{"compound": "PtNa2Te2", "space_group": "Cmc21", "method": "r2SCAN+rVV10", "electron density of states mass [m_e]": 2.0, "effective density of conduction states at 300 K [per cm³]": 7.3e+19, "distance to the next conduction band [eV]": 0.23, "hole mass [m_e]": 0.93, "hole density of states mass [m_e]": 1.1, "effective density of valence states at 300 K [per cm³]": 2.9e+19}
{"compound": "YCo3O6", "space_group": "C2/m", "system": "Co vacancy, site 2d at 0 0.5 0.5, in equilibrium with the phases into which the crystal would decompose", "method": "r2SCAN with HSE06 band edges", "remark": "further charges may be stable", "formation energy with Fermi level at valence band top (charge -3) [eV]": 9.49}
{"compound": "Er2PmRb3S6", "space_group": "C2/m", "method": "r2SCAN+rVV10", "volume [Å³ per atom]": 27.1}
{"compound": "BaCrAsO6", "space_group": "P312", "method": "r2SCAN+U shifted to the HSE06 gap", "refractive index at long wavelengths": 2.12, "electronic permittivity": 4.49, "refractive index at 589 nm": 2.25, "birefringence at long wavelengths": 0.108, "birefringence at 589 nm": 0.157, "onset of direct absorption at 1 per μm [eV]": 2.69}
{"compound": "ordered Hg0.75Cd0.25S", "space_group": "I-42m", "system": "indium on the cadmium site, defect formation energy minimized over growth conditions", "method": "r2SCAN+rVV10 with HSE06 band edges", "remark": "Its formation energy is below zero at every Fermi level, so either the crystal takes up this defect in bulk, or a competing phase that would limit it isn't listed", "formation energy with Fermi level at valence band top (charge +1) [eV]": -0.96, "formation energy with Fermi level at valence band top (charge 0) [eV]": -0.15}
{"compound": "Ni2WC8N8", "space_group": "I4/mcm", "system": "neutral nickel vacancy defect, Ni-rich", "method": "r²SCAN", "unrelaxed formation energy [eV]": 5.70, "change of net moment [μB]": 2}
{"compound": "ZrTeHBr", "space_group": "R3m", "method": "r2SCAN+D3(BJ)", "lattice constant a [Å]": 3.673, "lattice constant c [Å]": 21.65, "density [g/cm³]": 5.902, "mean distance to the nearest neighbour [Å]": 2.491}
{"compound": "A15 PdTi3", "method": "r²SCAN", "permittivity at 633 nm (ε1)": -11, "permittivity at 633 nm (ε2)": 23}
{"compound": "CoNiSe4", "space_group": "C2/m", "method": "r2SCAN+rVV10", "colour CIELAB (L*)": 78, "colour CIELAB (a*)": 0.00, "colour CIELAB (b*)": 0.00, "colour CIELAB (C*)": 0.00}
{"compound": "ZnGaInO4", "space_group": "P2/m", "system": "tin on the gallium site complexed with an oxygen vacancy defect, ordered alloy structure", "method": "HSE", "metastable transition level above valence band (+3/+2) [eV]": 1.24, "metastable transition level below conduction band (+3/+2) [eV]": 1.75, "metastable transition level above valence band (+2/+1) [eV]": 0.97, "metastable transition level below conduction band (+2/+1) [eV]": 2.01}
{"compound": "AlFeMnMoV", "space_group": "R3m", "method": "r²SCAN", "quadrupole coupling size (Mo) [MHz]": 0.227, "highest NQR line (Mo) [MHz]": 0.068, "field gradient Vzz (Mn) [×10²¹ V/m²]": -2.38, "field gradient's asymmetry (Mn)": 0.00, "quadrupole coupling size (Mn) [MHz]": 19.0, "highest NQR line (Mn) [MHz]": 5.70}
{"compound": "MgTb2Ge2H", "space_group": "P4/mbm", "method": "GGA-PBEsol", "density [g/cm³]": 7.56, "states at Fermi level [per eV per atom]": 0.24}